| formula | symmetry | theory | remark | result |
|---|---|---|---|---|
| barium tetrafluoroborate | C2/m | r2SCAN+rVV10 | - | net moment per formula unit 0.00 μB |
| Pd3Eu2Si | R-3m | r2SCAN | - | total magnetic moment 14.27 μB/formula unit |
| Sm2(CN2)3 | C2/m | r2SCAN+rVV10 | 4f moments left out | total spin moment 0.00 μB per formula unit |
| CoIr7 | Fm-3m | PBEsol+SOC | - | total spin moment 1.21 μB per formula unit |
| MnV2O4 | Fd-3m | r2SCAN+rVV10 | not the ground state | total spin moment 9.00 μB/formula unit |
| CsCrSbO6 | P21/m | r2SCAN | - | magnetic moment per formula unit 0.00 μB |
| Mg5Co6Al | Immm | HSE06 | doubtful: the cell isn't fully relaxed; another spin order may be lower | total magnetic moment per formula unit 11.18 μB |
| TiCoIr6 | P4/mmm | r2SCAN | - | net magnetic moment 0.00 μB per formula unit |
| Bi3SnRh4Sr2 | P-4m2 | r2SCAN | - | net magnetic moment 0.62 μB per formula unit |
| lithium perchlorate | F-43m | HSE06 | - | total magnetic moment per formula unit 0.00 μB |
| Ni3YBa2O7 | Pmmm | r2SCAN | - | total magnetic moment per formula unit 0.28 μB |
| AlCd2AsS2 | R3m | r2SCAN+rVV10 | - | magnetic moment 0.00 μB/formula unit |
| chalcopyrite copper iron sulfide | - | HSE06 | - | magnetic moment per formula unit 0.00 μB |
| V2RuHg | P4/nmm | r2SCAN | the magnetic order is undecided | total spin moment 2.1 μB per formula unit |
| GaInRb2Te4 | I-42m | r2SCAN+rVV10 | - | net magnetic moment 0.00 μB per formula unit |
| Mn5Ge | Cmmm | r2SCAN | the magnetic order is undecided | net magnetic moment 0.00 μB/formula unit |